First-principles data

Q: What does HSE03 give for Ti3Nb2VGeSi2 (space group No. 38)?
A: The calculated bandgap is 0.0 eV.

Task: estimate the HSE result for Pd6PTe2 (space group No. 107).
Answer: calculated bandgap 0.0 eV